Computed values

Crystal	Space group	Functional	Remark	Result
intermetallic Sc3Hf2Al3	No. 71	r2SCAN	-	unit cell volume (Z = 2) 323.4 Å³; volume per atom 20.21 Å³
Pb2HfO4 (lead hafnium oxide)	No. 135	r2SCAN	-	unit cell volume (28 atoms) 505.1 Å³
intermetallic ErMgHg2	No. 225	r2SCAN	-	unit cell volume (16 atoms) 353.0 Å³
intermetallic Hf2PtAu	No. 65	PBEsol	doubtful: it relaxed to a cell whose proportions differ from the given one's by over 8%	unit cell volume (8 atoms) 147.2 Å³
BiCd2VO6	Cmc21	r2SCAN	-	unit cell volume 561.2 Å³; number of atoms in the cell 40
Ni3Fe	P4/nmm	PBEsol	-	unit cell volume (Z = 2) 84.43 Å³
Ag2GeS3	No. 8	PET-OMAD-S (machine-learned potential)	-	unit cell volume 258.9 Å³; number of atoms in the cell 12; volume per atom 21.57 Å³
Pb2Si	Fm-3m	RPBE	-	unit cell volume 377.8 Å³; number of formula units Z 4
CrB-type HfPt	-	vdW-DF3-opt2	-	unit cell volume (8 atoms) 148.3 Å³; volume per atom 18.54 Å³
intermetallic Hg4Ag3	No. 139	PET-OMAD-S (machine-learned potential)	-	unit cell volume (Z = 2) 268.4 Å³; volume per atom 19.17 Å³
TaAs	I41md	PBEsol	-	unit cell volume 136.6 Å³; number of formula units Z 4
ZnCu4S4Te	No. 82	PBEsol	-	unit cell volume (20 atoms) 371.9 Å³
Zr3Ag	Pm-3n	r2SCAN	-	unit cell volume (Z = 2) 170.7 Å³; volume per atom 21.34 Å³
ZnHgSSe	No. 9	r2SCAN+D3(BJ)	-	unit cell volume 379.6 Å³; number of formula units Z 4
intermetallic TiCoCuGa	No. 216	r2SCAN	-	unit cell volume (Z = 4) 206.4 Å³
Fe3Rh3Si2Ge	P-6	SevenNet-l3i5 (machine-learned potential)	-	unit cell volume 124.3 Å³; number of formula units Z 1; volume per atom 13.81 Å³
MgZn5CdO7	Cm	PBEsol	-	unit cell volume 344.5 Å³; number of atoms in the cell 28
Nb2MoVO8 (niobium molybdenum vanadium oxide)	No. 6	PBEsol	-	unit cell volume (12 atoms) 132.1 Å³
Ta3Nb2Te4 (tantalum niobium telluride)	No. 8	HSE12s	-	unit cell volume (Z = 2) 384.1 Å³
orthorhombic magnesium silicon nitride	No. 33	PBEsol	-	unit cell volume (16 atoms) 170.7 Å³; volume per atom 10.67 Å³
ZnSiO3	Pnma	SevenNet-0 (machine-learned potential)	-	unit cell volume 171.2 Å³; number of atoms in the cell 20
Fr4K2ICl5	No. 164	PET-MAD-S 1.6+D3(BJ) (machine-learned potential)	doubtful: it relaxed to a cell whose proportions differ from the given one's by over 8%	unit cell volume (12 atoms) 492.2 Å³
SrCa3Ag6Ga2	R3m	r2SCAN	-	unit cell volume (hexagonal axes) 789.8 Å³; number of formula units Z 3; volume per atom 21.94 Å³
CaSc2HfS6 (calcium scandium hafnium sulfide)	No. 146	r2SCAN	-	unit cell volume (hexagonal axes, Z = 3) 667.8 Å³; volume per atom 22.26 Å³